* Br3I2In4Tl in Imm2: HSE unit cell volume 803.9 Å³, number of atoms in the cell 20
* Ga2SSe in R3m: SevenNet-0+D3(BJ) (machine-learned potential) unit cell volume (hexagonal axes) 275.1 Å³, number of formula units Z 3
* HoPtSb in F-43m: r²SCAN unit cell volume (Z = 4) 280.9 Å³
* AlFeMnW in F-43m: HSE unit cell volume 194.4 Å³, number of atoms in the cell 16, volume per atom 12.15 Å³
* AlCu4ZnZr2 in P-3m1: HSE unit cell volume (Z = 1) 123.2 Å³, volume per atom 15.40 Å³
* alpha-zirconium in P63/mmc: EAM (force field) unit cell volume (2 atoms) 46.37 Å³
* chromium dinitride in P63/mmc: PET-OMat-S (machine-learned potential) unit cell volume (Z = 2) 47.33 Å³
* AsGaO2S in P4mm: HSE06+D3 unit cell volume (Z = 1) 69.74 Å³
* BaGe15In8Sr3 in R3: r²SCAN unit cell volume (hexagonal axes) 4330 Å³, number of atoms in the cell 162, volume per atom 26.73 Å³
* Cl6CuOsTl in C2: r2SCAN+rVV10 unit cell volume 470.0 Å³, number of formula units Z 2
* CdHg2S2SnTe2 in P4/mmm: SevenNet-l3i5 (machine-learned potential) unit cell volume 212.0 Å³, number of formula units Z 1
* CoO6Sr2Ta in Fm-3m: LDA+U unit cell volume 450.4 Å³, number of formula units Z 4, volume per atom 11.26 Å³
* AsIn2Sb in R3m: PET-OMat-S (machine-learned potential) unit cell volume (hexagonal axes) 793.3 Å³, number of formula units Z 6
* Ti3PdNi3P4 in Pm: SevenNet-l3i5 (machine-learned potential) unit cell volume 151.2 Å³, number of atoms in the cell 11
* CdHgS4Zn2 in P3m1: r²SCAN unit cell volume 180.4 Å³, number of formula units Z 1, volume per atom 22.55 Å³
* Ba2Fe2O9SnSr in P-3m1: r²SCAN unit cell volume 188.2 Å³, number of formula units Z 1
* zinc blende niobium(III) nitride in F-43m: PET-MAD-S 1.6 (machine-learned potential) unit cell volume 107.5 Å³, number of formula units Z 4, volume per atom 13.43 Å³
* SbSc4Te3 in I4/mmm: r2SCAN+rVV10 unit cell volume 402.6 Å³, number of formula units Z 2
* MoSi2-type Ti2Zn: GGA-PBEsol unit cell volume 94.11 Å³, number of formula units Z 2, volume per atom 15.69 Å³
* K3Nb3O12RbSb in R-3m: PBE0 unit cell volume (hexagonal axes) 884.4 Å³, number of atoms in the cell 60
* MoO6Sr4 in C2/c: r2SCAN+U unit cell volume (44 atoms) 668.4 Å³
* LaMg2Si2 in I4/mmm: GGA-PBEsol unit cell volume 210.7 Å³, number of formula units Z 2, volume per atom 21.07 Å³
* CuFe4Zn4 in I4/mmm: r²SCAN unit cell volume (Z = 2) 225.5 Å³, volume per atom 12.53 Å³
* CsH2SI in Pmma: mBEEF unit cell volume (Z = 2) 379.1 Å³
* Ni2Ta3 in I4/mmm: EAM (force field) unit cell volume 150.7 Å³, number of formula units Z 2
* GePt6Si2 in P-6: r²SCAN unit cell volume (9 atoms) 133.8 Å³
* MoN4NbTi2 in P4/mmm: GGA-PBEsol unit cell volume (Z = 1) 78.10 Å³
* GeO4Ti in Cc: HSE unit cell volume (24 atoms) 514.4 Å³, volume per atom 21.43 Å³
* Cd2O4SnZn in Amm2: PBE+D3(BJ) unit cell volume (16 atoms) 221.9 Å³
* TiMo2 in P21/m: GGA-PBEsol unit cell volume 92.33 Å³, number of atoms in the cell 6, volume per atom 15.39 Å³
* CrMo3Ru2 in R-3m: MACE-MPA-0 (machine-learned potential) unit cell volume (hexagonal axes, Z = 3) 260.6 Å³
* Mg3Sn2 in R-3c: r²SCAN unit cell volume (hexagonal axes, Z = 6) 753.3 Å³